At the r2SCAN+D3(BJ)-ATM level, the mercury sulfide HgS [P4₂/mnm, no. 136] shows a volume of the conventional unit cell (8 atoms) of 215.9 Å³ and a volume per atom of 26.99 Å³.
At the GAM level, the aluminum gallium nitride AlGa₅N₆ [R3, no. 146] shows a unit cell volume (hexagonal axes) of 426.8 Å³, a number of formula units Z of 3 and a volume per atom of 11.86 Å³.
According to DFT (r2SCAN), the zinc indium aluminum oxide Zn₄InAlO₇ [P6₃/mmc, no. 194] has a cell volume V of 300.3 Å³, a number of formula units Z of 2 and a volume per atom of 11.55 Å³.
At the DFT (r2SCAN) level, the manganese titanium telluride MnTi₂Te₄ [C2/m, no. 12] shows a volume of the conventional unit cell (Z = 2) of 357.0 Å³.
At the optB86b-vdW level, Al1 Cl2 F1 [C2/m, no. 12] shows a volume of the unit cell (Z = 4) of 318.4 Å³.
According to DFT (r2SCAN), the sodium barium tantalum oxide Na₂BaTa₂O₇ [I4mm, no. 107] has a conventional cell volume of 333.6 Å³, a number of atoms in the cell of 24 and a volume per atom of 13.90 Å³.
At the DFT (r2SCAN) level, the Hf-Mn-Fe compound HfMnFe₄ [F4̄3m, no. 216] shows a volume of the unit cell of 321.1 Å³ and a number of formula units Z of 4.
According to HISS, the Ca-Ag-Al compound Ca₃Ag₂Al [P4/mmm, no. 123] has a unit-cell volume (Z = 1) of 158.6 Å³.